Computed values

According to r²SCAN, cubic CPbSc3 (Pm-3m) has a Re ε_r at 633 nm wavelength of 9.3 and an optical dielectric constant (imaginary part, 633 nm) of 19.